Computed values

With HSE06, we obtain for Zr2Zn2Al3In (Fmmm) a density of states within about 0.4 eV of the Fermi energy of 0.212 states/eV per atom, a Voigt–Reuss–Hill shear modulus of 76.85 GPa, a Young's modulus (Voigt–Reuss–Hill average) of 185.4 GPa, a maximum zone-centre vibrational frequency of the computational cell of 326.3 cm-1, an excess enthalpy over a mechanical mixture of P4/mmm ZrZnAl2 and P4/mmm ZrZnIn2 of 24.42 meV atom⁻¹ and a Poisson's ratio from the Hill-averaged bulk and shear moduli of 0.206.
With HSE06, we obtain for USbBi (P4/nmm) (under biaxial strain of +3.6% in the (001) plane) a density of states within about 0.4 eV of the Fermi energy of 0.400 states/eV per atom and a maximum spin magnetic moment on a single atom of 2.123 μ_B.
With HSE06, we obtain for Si3CSn2 (Cm) a density of states within about 0.4 eV of the Fermi energy of 0.036 states/eV per atom.
With r2SCAN+rVV10, we obtain for Y2FeIr4P3 (P-4m2) a density of states within about 0.4 eV of the Fermi energy of 0.282 states/eV per atom, a spin polarization near EF of -0.16 % and a maximum spin magnetic moment on a single atom of 2.769 μ_B.
With HSE06, we obtain for AuB2 (P6/mmm) a density of states within about 0.4 eV of the Fermi energy of 0.235 states/eV per atom.
Calculations on AgSbAs (P213) (external pressure of 1 GPa) with r2SCAN yield a density of states within about 0.4 eV of the Fermi energy of 0.436 states/eV per atom.
Calculations on LaIrZn (Imma) with r2SCAN+SOC (remark: doubtful: it relaxed to a cell whose proportions differ from the given one's by over 8%) yield a density of states within about 0.4 eV of the Fermi energy of 0.620 states/eV per atom.
Calculations on In3Al3N2As4 (P3m1) with optB88-vdW yield a density of states within about 0.4 eV of the Fermi energy of 0.108 states/eV per atom.
Calculations on W4MoGe3 (I4/mcm) with vdW-DF-cx yield a density of states within about 0.4 eV of the Fermi energy of 0.600 states/eV per atom.
Calculations on MgY4Ga3 (P4/mmm) with r2SCAN yield a density of states within about 0.4 eV of the Fermi energy of 0.511 states/eV per atom.
With PBEsol, we obtain for Mo2RuNiSi2 (R3m) a density of states within about 0.4 eV of the Fermi energy of 0.919 states/eV per atom, a spin polarization near EF of 6.14 % and a maximum spin magnetic moment on a single atom of 0.303 μ_B.
Calculations on Fe3GaSi2 (P6/mmm) with HSE06 yield a density of states within about 0.4 eV of the Fermi energy of 0.279 states/eV per atom and a maximum spin magnetic moment on a single atom of 2.619 μ_B.
With PBEsol, we obtain for Hf2IrPdSi2 (Pmn21) a density of states within about 0.4 eV of the Fermi energy of 0.499 states/eV per atom and an energy relative to the P21/c ordering of 7.369 meV atom⁻¹.
Calculations on hafnium-site tantalum in HfCoAl2 (P4/mmm) (1 out of 8) with HSE12s yield a density of states within about 0.4 eV of the Fermi energy of 0.349 states/eV per atom, a spin polarization near EF of -15.16 % and a maximum spin magnetic moment on a single atom of 1.881 μ_B.
Calculations on Sr2Zn4AlGaGe2 (Amm2) with HSE06 yield a density of states within about 0.4 eV of the Fermi energy of 0.197 states/eV per atom, a maximum zone-centre vibrational frequency of the computational cell of 322.3 cm-1 and an excess enthalpy over a mechanical mixture of I4mm SrZn2GaGe and I4mm SrZn2AlGe of 1.263 meV atom⁻¹.
Calculations on ScGa2 (P21/m) with HISS yield a density of states within about 0.4 eV of the Fermi energy of 0.407 states/eV per atom.
Calculations on Zr3TiCo4Ge4 (Pm) with r2SCAN yield a density of states within about 0.4 eV of the Fermi energy of 0.687 states/eV per atom.
With r2SCAN, we obtain for TaNb2Se3 (R32) a density of states within about 0.4 eV of the Fermi energy of 0.654 states/eV per atom, a Voigt–Reuss–Hill shear modulus of 84.44 GPa, a Young's modulus (Voigt–Reuss–Hill average) of 216.1 GPa, a Poisson's ratio from the Hill-averaged bulk and shear moduli of 0.280, a polycrystalline longitudinal sound velocity of 5.416 km s⁻¹ and a transverse sound velocity vt of the polycrystalline aggregate of 2.995 km s⁻¹.
Calculations on Pt8AgAu (P2/m) with LDA (VWN) yield a density of states within about 0.4 eV of the Fermi energy of 1.240 states/eV per atom.
With r2SCAN+SOC, we obtain for Ti6SnGeN2 (C2/m) (2/2 SL) a density of states within about 0.4 eV of the Fermi energy of 0.581 states/eV per atom.
With HSE06, we obtain for Mg4Au4AlGa3 (P-43m) a density of states within about 0.4 eV of the Fermi energy of 0.333 states/eV per atom, a maximum zone-centre vibrational frequency of the computational cell of 274.3 cm-1 and an excess enthalpy over a mechanical mixture of F-43m MgAuGa and F-43m MgAuAl of -1.379 meV atom⁻¹.
With r2SCAN, we obtain for MnV2 (I41/amd) (remark: doubtful) a density of states within about 0.4 eV of the Fermi energy of 1.033 states/eV per atom, a spin polarization near EF of -0.98 %, a maximum zone-centre vibrational frequency of the computational cell of 415.7 cm-1 and a maximum spin magnetic moment on a single atom of 3.385 μ_B.
With MVS, we obtain for Na2NbCl2Br4 (C2/m) a density of states within about 0.4 eV of the Fermi energy of 0.815 states/eV per atom.
With PBEsol, we obtain for nickel-site iron in MgNi2P2 (I4/mmm) (1 out of 10) a density of states within about 0.4 eV of the Fermi energy of 0.455 states/eV per atom.